When C₁₄H₁₃CuN₃OS in P1̄ is calculated with r2SCAN+rVV10, the minimum nitrogen–hydrogen bond distance d_min is 1.02 Å, the minimum hydrogen–carbon bond distance d_min is 1.08 Å, the minimum nitrogen–carbon bond distance d_min is 1.18 Å, the minimum carbon–oxygen bond distance d_min is 1.30 Å, the nearest-neighbour spacing d(C–C) is 1.36 Å and the minimum carbon–sulfur bond distance d_min is 1.61 Å.
When Ca₁₆PdAl₁₂ in Cm is calculated with r²SCAN, the minimum palladium–aluminum bond distance d_min is 2.64 Å, the nearest-neighbour spacing d(Al–Al) is 2.76 Å, the minimum calcium–palladium bond distance d_min is 2.87 Å, the minimum calcium–aluminum bond distance d_min is 3.13 Å and the nearest-neighbour spacing d(Ca–Ca) is 3.20 Å.
We ran r²SCAN on LaCu2Al in P63/mmc and found that its minimum copper–aluminum bond distance d_min is 2.50 Å and its minimum lanthanum–copper bond distance d_min is 2.98 Å.
When SrCaH₂Cl₂ in P4mm is calculated with r²SCAN, the minimum calcium–hydrogen bond distance d_min is 2.37 Å, the minimum strontium–hydrogen bond distance d_min is 2.45 Å, the minimum calcium–chlorine bond distance d_min is 2.99 Å and the minimum strontium–chlorine bond distance d_min is 3.01 Å.
We ran r2SCAN+rVV10 on Rb₂Zn₂SnTe₄ in C2/m and found that its minimum zinc–tellurium bond distance d_min is 2.58 Å, its minimum tin–tellurium bond distance d_min is 3.17 Å and its minimum rubidium–tellurium bond distance d_min is 3.69 Å.
We ran r²SCAN on YMgZr₂N in P4/mmm and found that its minimum zirconium–nitrogen bond distance d_min is 2.27 Å, its minimum yttrium–nitrogen bond distance d_min is 2.41 Å and its minimum yttrium–magnesium bond distance d_min is 3.21 Å.
When K₃Nd(PO₄)₂ in P2₁/m is calculated with r²SCAN, the minimum phosphorus–oxygen bond distance d_min is 1.52 Å, the minimum neodymium–oxygen bond distance d_min is 2.35 Å and the minimum potassium–oxygen bond distance d_min is 2.66 Å.
When DyYN₂ in P4/mmm is calculated with r²SCAN, the minimum dysprosium–nitrogen bond distance d_min is 2.45 Å and the minimum yttrium–nitrogen bond distance d_min is 2.45 Å.
We ran r²SCAN on Ba₂Pd₆SnP in R3̄m and found that its minimum palladium–phosphorus bond distance d_min is 2.34 Å, its minimum palladium–tin bond distance d_min is 2.64 Å and its minimum barium–palladium bond distance d_min is 3.38 Å.
We ran r²SCAN on KSmPdO₃ in C2/m and found that its minimum palladium–oxygen bond distance d_min is 1.98 Å, its minimum samarium–oxygen bond distance d_min is 2.30 Å and its minimum potassium–oxygen bond distance d_min is 2.64 Å.
We ran r²SCAN on CsAgSnF₆ in P312 and found that its minimum tin–fluorine bond distance d_min is 1.98 Å, its minimum silver–fluorine bond distance d_min is 2.47 Å and its minimum cesium–fluorine bond distance d_min is 3.01 Å.
When Ca₃Rh₂Bi₄ in C2/m is calculated with r2SCAN+rVV10, the minimum rhodium–bismuth bond distance d_min is 2.68 Å, the minimum calcium–rhodium bond distance d_min is 2.99 Å and the minimum calcium–bismuth bond distance d_min is 3.24 Å.
We ran r²SCAN on CrMn₂C in P2₁/m and found that its minimum chromium–carbon bond distance d_min is 2.03 Å and its minimum manganese–carbon bond distance d_min is 2.06 Å.
When K₆HgBr₈ in R3̄ is calculated with r2SCAN+rVV10, the minimum mercury–bromine bond distance d_min is 2.85 Å and the minimum potassium–bromine bond distance d_min is 3.26 Å.
When LiCeZnAs₂ in P3m1 is calculated with r²SCAN, the minimum zinc–arsenic bond distance d_min is 2.50 Å, the minimum lithium–arsenic bond distance d_min is 2.57 Å and the minimum cerium–arsenic bond distance d_min is 3.00 Å.
We ran r²SCAN on Y15Si9C in P63mc and found that its minimum yttrium–carbon bond distance d_min is 2.45 Å and its minimum yttrium–silicon bond distance d_min is 2.92 Å.